Task: estimate the r²SCAN-L result for BaCaIrAgN (Imma, orthorhombic).
Answer: unit-cell volume (Z = 4) 450.6 Å³ and volume per atom 22.53 Å³

Q: What does PBEsol give for defect chalcopyrite CdIn2Se4 (I-4, tetragonal)?
A: The volume of the unit cell is 394.9 Å³, the number of atoms in the cell is 14 and the volume per atom is 28.21 Å³.

Task: estimate the r²SCAN result for orthorhombic NiGe (Pnma, orthorhombic).
Answer: unit cell volume 106.3 Å³ and number of formula units Z 4

Q: What does r²SCAN give for Nb2V3Mn (P6_3/mmc, hexagonal)?
A: The cell volume is 176.6 Å³ and the number of atoms in the cell is 12.